First-principles data

Formula & Symmetry & Method & Result \\
\hline
Ir$_2$TaAl & P4/mmm, #123 & r²SCAN & bulk resistivity times mean free path along the axis where the product is largest 10.4 ×10⁻¹⁶ Ω m² \\
LaRu$_2$PdGa$_4$ & R-3m, #166 & r²SCAN & bulk resistivity times mean free path along the axis where the product is largest 31.0 ×10⁻¹⁶ Ω m² \\
Ir$_2$CrGa & I4/mmm, #139 & r²SCAN & bulk resistivity times mean free path along the axis where the product is largest 62.3 ×10⁻¹⁶ Ω m² \\
Sc$_2$RuGe & P4/mmm, #123 & r²SCAN & bulk resistivity times mean free path along the axis where the product is largest 23.6 ×10⁻¹⁶ Ω m² \\
Y$_2$Rh$_4$Ga$_5$ & Fmmm, #69 & r²SCAN & bulk resistivity times mean free path along the axis where the product is largest 28.3 ×10⁻¹⁶ Ω m² \\
Ba$_3$PtBi$_3$ & C2/m, #12 & r2SCAN+rVV10 & bulk resistivity times mean free path along the axis where the product is largest 138 ×10⁻¹⁶ Ω m² \\
Sc$_3$Ni$_8$Sn & R3m, #160 & r²SCAN & bulk resistivity times mean free path along the axis where the product is largest 19.6 ×10⁻¹⁶ Ω m² \\
Ta$_2$Mn$_3$Ge & P6$_3$/mmc, #194 & r²SCAN & bulk resistivity times mean free path along the axis where the product is largest 19.9 ×10⁻¹⁶ Ω m² \\
Y$_2$TiGe$_2$ & P4/mbm, #127 & r²SCAN & bulk resistivity times mean free path along the axis where the product is largest 72.4 ×10⁻¹⁶ Ω m² \\
Mg$_8$In$_2$Ga & C2/m, #12 & r²SCAN & bulk resistivity times mean free path along the axis where the product is largest 11.6 ×10⁻¹⁶ Ω m² \\
MgNi$_{12}$Ga$_3$ & P4/mmm, #123 & r²SCAN & bulk resistivity times mean free path along the axis where the product is largest 23.9 ×10⁻¹⁶ Ω m²; current spin polarization 14 % \\
BaAuAl & P4/nmm & r²SCAN & bulk resistivity times mean free path along the axis where the product is largest 129 ×10⁻¹⁶ Ω m² \\